Crystal & Symmetry & Method & Result \\
\hline
RbAlPBr & Cc & PET-MAD-S 1.6 (machine-learned potential) & volume of the unit cell 515.4 Å³; number of atoms in the cell 16 \\
C5H8O4 & P21/c & r2SCAN+rVV10 & unit cell volume 618.1 Å³; number of formula units Z 4 \\
In2Te3 & Imm2 & rev-vdW-DF2 & conventional cell volume 362.0 Å³; number of atoms in the cell 10 \\
Mg3NiO4 & Pm-3m & r2SCAN+U & cell volume (8 atoms) 74.16 Å³; volume per atom 9.270 Å³ \\
Ti4SnSb & P-6m2 & DFT (PBEsol) & unit cell volume 105.5 Å³; number of atoms in the cell 6 \\
La3Al2Sn2 & Immm & r2SCAN+rVV10 & volume of the conventional unit cell (Z = 2) 404.3 Å³; volume per atom 28.88 Å³ \\
Pt3Au & Pm-3m & EAM (force field) & cell volume (Z = 1) 64.55 Å³ \\
RuPt8 & I4/mmm & r2SCAN meta-GGA & volume of the conventional unit cell 274.7 Å³; number of formula units Z 2; volume per atom 15.26 Å³ \\
RhSbAs & P21/c & r2SCAN meta-GGA & unit cell volume (12 atoms) 237.0 Å³ \\
cubic TiC & - & BLYP & unit cell volume (Z = 4) 84.76 Å³ \\
Zr6GaBi2 & P-62m & HSE12s & cell volume V 203.7 Å³; number of atoms in the cell 9 \\
CaAl2Te4 & Cccm & DFT-LDA & conventional cell volume 840.5 Å³; number of formula units Z 4 \\
Lu & P63/mmc & DFT (PBEsol) & conventional cell volume (2 atoms) 55.19 Å³; volume per atom 27.60 Å³ \\
Rh & Fm-3m & DFT-LDA & unit cell volume (4 atoms) 53.09 Å³ \\
Si5Ge6C & Pm & PET-OMAD-S (machine-learned potential) & cell volume (12 atoms) 233.7 Å³ \\
TiWRuC & P-6m2 & r2SCAN meta-GGA & cell volume 101.0 Å³; number of formula units Z 2 \\
CuGe2P3 & Imm2 & SevenNet-l3i5 (machine-learned potential) & volume of the unit cell (12 atoms) 234.9 Å³ \\
LaY3Hf2Zr2O14 & C2/m & DFT (PBEsol) & cell volume (44 atoms) 577.1 Å³; volume per atom 13.12 Å³ \\
MgSiO3 & C2/m & SevenNet-0 (machine-learned potential) & conventional cell volume 207.4 Å³; number of formula units Z 4 \\
delafossite CuInO2 & - & AM05 & cell volume (hexagonal axes, 12 atoms) 167.0 Å³ \\
MnTiF6 & P-1 & HSE06 hybrid DFT & cell volume V 125.6 Å³; number of formula units Z 1; volume per atom 15.70 Å³ \\
Ba3HfTi2O9 & P4/mmm & DFT (PBEsol) & unit cell volume (Z = 1) 197.1 Å³; volume per atom 13.14 Å³ \\
dreyerite (BiVO4) & - & MACE-MPA-0 (machine-learned potential) & unit cell volume (24 atoms) 355.4 Å³; volume per atom 14.81 Å³ \\
PbSi4Ge5 & R3m & DFT (PBEsol) & cell volume V (hexagonal axes, Z = 3) 689.2 Å³ \\